First-principles data

r2SCAN+U run on AgMoF8 in I-4m2 finished: cell volume V (20 atoms) = 271.2 Å³
DFT-r2SCAN run on InMgSr6 in I4/mmm, tetragonal finished: cell volume = 727.0 Å³, number of formula units Z = 2, volume per atom = 45.44 Å³
DFT-PBE run on BiCuRb2F6 in P4/mmm, tetragonal finished: unit-cell volume (Z = 1) = 200.0 Å³
DFT-HSE06 run on CoNi3Al8 in Pm-3m finished: cell volume V = 178.3 Å³, number of atoms in the cell = 12
DFT-PBE run on FeIrNi2 in Pmm2 finished: unit cell volume = 97.03 Å³, number of formula units Z = 2, volume per atom = 12.13 Å³
PET-OMat-S (machine-learned potential) run on Hg4S2SeTe in C2/m, monoclinic finished: unit cell volume = 389.6 Å³, number of atoms in the cell = 16, volume per atom = 24.35 Å³
r2SCAN0 run on CdLa3LiO6 in R-3c, rhombohedral finished: cell volume V (hexagonal axes, 66 atoms) = 883.7 Å³, volume per atom = 13.39 Å³
SevenNet-0 (machine-learned potential) run on YSc2Ga2N5 in R3m finished: volume of the conventional unit cell (hexagonal axes, Z = 3) = 342.0 Å³, volume per atom = 11.40 Å³
DFT-r2SCAN run on Al4CuAu in Cmme, orthorhombic finished: cell volume = 382.8 Å³, number of formula units Z = 4, volume per atom = 15.95 Å³
DFT-PBEsol run on LaMg2Lu in Fm-3m, cubic finished: unit cell volume = 437.1 Å³, number of formula units Z = 4
rVV10 run on Pt2InF8 in C2/m (remark: doubtful: two programs disagree under rVV10) finished: unit cell volume (22 atoms) = 321.3 Å³
MACE-MPA-0 (machine-learned potential) run on 4H-elemental silver in P63/mmc, hexagonal finished: volume of the unit cell (4 atoms) = 72.10 Å³
r2SCAN+rVV10 run on manganese(III) oxychloride in P21/m, monoclinic finished: unit cell volume = 98.28 Å³, number of atoms in the cell = 6
DFT-PBEsol run on aluminum oxide in Pna21, orthorhombic finished: unit cell volume = 361.9 Å³, number of formula units Z = 8
SevenNet-0 (machine-learned potential) run on NiTiGe in P-6m2, hexagonal finished: cell volume V (3 atoms) = 40.73 Å³, volume per atom = 13.58 Å³
DFT-r2SCAN run on NiMo3B3 in Cmcm, orthorhombic finished: cell volume V = 286.7 Å³, number of atoms in the cell = 28, volume per atom = 10.24 Å³
DFT-HSE06 run on AlZn2BaSi in Fmm2, orthorhombic finished: conventional cell volume = 433.9 Å³, number of atoms in the cell = 20
PET-OMat-S (machine-learned potential) run on magnesium orthovanadate in R-3m, rhombohedral finished: cell volume (hexagonal axes) = 455.2 Å³, number of atoms in the cell = 39, volume per atom = 11.67 Å³
DFT-r2SCAN run on TlPt5As in P4/mmm, tetragonal finished: conventional cell volume = 117.2 Å³, number of atoms in the cell = 7
DFT-r2SCAN run on GeSb4Se4 in P-3m1 finished: volume of the unit cell = 258.8 Å³, number of atoms in the cell = 9
r2SCAN+D3(BJ) run on Li3K2I5 in C2/m, monoclinic finished: conventional cell volume = 672.7 Å³, number of formula units Z = 2, volume per atom = 33.63 Å³
PET-OMAD-S (machine-learned potential) run on orthorhombic tridymite (silicon dioxide) in C2221, orthorhombic finished: volume of the unit cell = 368.0 Å³, number of atoms in the cell = 24
BEEF-vdW run on ZrBrCl in R3m, rhombohedral finished: volume of the unit cell (hexagonal axes, 9 atoms) = 224.0 Å³, volume per atom = 24.89 Å³
DFT-PBE run on Ti2AgLaO6 in P4/mmm, tetragonal finished: conventional cell volume = 119.9 Å³, number of formula units Z = 1
DFT-r2SCAN run on Al4Be16Rh3Ru in Pm, monoclinic finished: unit-cell volume (24 atoms) = 226.8 Å³
DFT-r2SCAN run on Cu3Pt2Li in Pmmm, orthorhombic finished: unit cell volume = 153.8 Å³, number of atoms in the cell = 12
r2SCAN+rVV10 run on Zn4KSb3 in P4/mmm, tetragonal finished: unit cell volume = 205.7 Å³, number of formula units Z = 1
PET-OMat-S (machine-learned potential) run on CoRuZrSc in P4mm, tetragonal finished: volume of the unit cell (4 atoms) = 65.83 Å³, volume per atom = 16.46 Å³
DFT-r2SCAN run on Zr3In2OF12 in R-3m, rhombohedral finished: cell volume V (hexagonal axes, 108 atoms) = 1544 Å³
PET-MAD-S 1.6 (machine-learned potential) run on In4PAs2Sb in Pm finished: unit-cell volume = 233.5 Å³, number of atoms in the cell = 8
DFT-PBEsol run on Co2Fe2PdPtNi2 in P2/m finished: cell volume (Z = 1) = 95.66 Å³
r2SCAN+rVV10 run on Sn2GePb2 in Imm2, orthorhombic finished: unit-cell volume = 696.9 Å³, number of formula units Z = 4